{"compound": "La9In4C", "space_group": "I4/m", "method": "r²SCAN", "Fermi-level DOS projected onto La 5d orbitals (per eV per La atom)": 0.69, "Fermi-level DOS projected onto La 4f orbitals (per eV per La atom)": 0.056, "Fermi-level DOS projected onto In 5s orbitals (per eV per In atom)": 0.017, "Fermi-level DOS projected onto In 5p orbitals (per eV per In atom)": 0.24, "Fermi-level DOS projected onto C 2p orbitals (per eV per C atom)": 0.052}
{"compound": "La6SnBi", "space_group": "P4/mmm", "method": "r²SCAN", "Fermi-level DOS projected onto La 5d orbitals (per eV per La atom)": 1.39, "Fermi-level DOS projected onto La 4f orbitals (per eV per La atom)": 0.15, "Fermi-level DOS projected onto Sn 5s orbitals (per eV per Sn atom)": 0.013, "Fermi-level DOS projected onto Sn 5p orbitals (per eV per Sn atom)": 0.27, "Fermi-level DOS projected onto Bi 6s orbitals (per eV per Bi atom)": 0.012, "Fermi-level DOS projected onto Bi 6p orbitals (per eV per Bi atom)": 0.21}
{"compound": "La8SnAs5", "space_group": "I-4", "method": "r²SCAN+rVV10", "Fermi-level DOS projected onto La 5d orbitals (per eV per La atom)": 1.14, "Fermi-level DOS projected onto La 4f orbitals (per eV per La atom)": 0.11, "Fermi-level DOS projected onto Sn 5s orbitals (per eV per Sn atom)": 0.011, "Fermi-level DOS projected onto Sn 5p orbitals (per eV per Sn atom)": 0.22, "Fermi-level DOS projected onto As 4s orbitals (per eV per As atom)": 0.007, "Fermi-level DOS projected onto As 4p orbitals (per eV per As atom)": 0.11}
{"compound": "La2Pd3PtSb4", "space_group": "P-4m2", "method": "r²SCAN", "Fermi-level DOS projected onto La 5d orbitals (per eV per La atom)": 0.44, "Fermi-level DOS projected onto La 4f orbitals (per eV per La atom)": 0.099, "Fermi-level DOS projected onto Pd 4d orbitals (per eV per Pd atom)": 0.20, "Fermi-level DOS projected onto Pt 5d orbitals (per eV per Pt atom)": 0.28, "Fermi-level DOS projected onto Sb 5s orbitals (per eV per Sb atom)": 0.030, "Fermi-level DOS projected onto Sb 5p orbitals (per eV per Sb atom)": 0.30}